Formula & Space group & Case & Theory & Surface energy γ [J/m²] \\
\hline
Hf₂Co₇ & Fmmm & (100) slab & DFT (r2SCAN) & 2.36 \\